crystal; symmetry; functional; result
trigonal ordered Cd₀.₅Zn₀.₅Se₀.₅S₀.₅; P3m1; r2SCAN + spin-orbit coupling; "depth of the split-off band below the valence-band maximum 0.22 eV; SOC-induced valence-band spin splitting 0.00 meV; spin-splitting energy ΔE (CB) 0.00 meV"
c-sodium tetraselenophosphate; -; r2SCAN + spin-orbit coupling; "depth of the split-off band below the valence-band maximum 0.22 eV; SOC-induced valence-band spin splitting 0.00 meV; spin-splitting energy ΔE (CB) 0.00 meV"
tetragonal Li₂BeSiTe₄; I4̄; r2SCAN + spin-orbit coupling; "depth of the split-off band below the valence-band maximum 0.86 eV; SOC-induced valence-band spin splitting 14 meV; valence-band linear Rashba/Dresselhaus spin-splitting coefficient 0.32 eV Å; spin-splitting energy ΔE (CB) 0.00 meV; linear spin-splitting coefficient of the conduction band 0.06 eV Å"
orthorhombic Ca₃SeS₂; Immm; r2SCAN + spin-orbit coupling; "depth of the split-off band below the valence-band maximum 0.22 eV; SOC-induced valence-band spin splitting 0.00 meV; valence-band linear Rashba/Dresselhaus spin-splitting coefficient 0.00 eV Å; spin-splitting energy ΔE (CB) 0.00 meV; linear spin-splitting coefficient of the conduction band 0.00 eV Å"
monoclinic Li₂MgHfSe₄; P2/m; r2SCAN + spin-orbit coupling; "depth of the split-off band below the valence-band maximum 0.44 eV; SOC-induced valence-band spin splitting 0.00 meV; valence-band linear Rashba/Dresselhaus spin-splitting coefficient 0.00 eV Å; spin-splitting energy ΔE (CB) 0.00 meV; linear spin-splitting coefficient of the conduction band 0.00 eV Å"
tetragonal ordered Cd₀.₅Zn₀.₅Ga₂S₄; P4̄; r2SCAN + spin-orbit coupling; "depth of the split-off band below the valence-band maximum 0.076 eV; SOC-induced valence-band spin splitting 7 meV; valence-band linear Rashba/Dresselhaus spin-splitting coefficient 0.12 eV Å; spin-splitting energy ΔE (CB) 0.00 meV"
tetragonal BeZnGe₂As₄; I4̄; r2SCAN + spin-orbit coupling; "depth of the split-off band below the valence-band maximum 0.31 eV; SOC-induced valence-band spin splitting 0.00 meV; valence-band linear Rashba/Dresselhaus spin-splitting coefficient 0.06 eV Å; spin-splitting energy ΔE (CB) 1 meV; linear spin-splitting coefficient of the conduction band 0.10 eV Å"
cubic K₂NaRhF₆; Fm3̄m; r2SCAN + spin-orbit coupling; "depth of the split-off band below the valence-band maximum 0.24 eV; SOC-induced valence-band spin splitting 0.00 meV; valence-band linear Rashba/Dresselhaus spin-splitting coefficient 0.00 eV Å; spin-splitting energy ΔE (CB) 0.00 meV; linear spin-splitting coefficient of the conduction band 0.00 eV Å"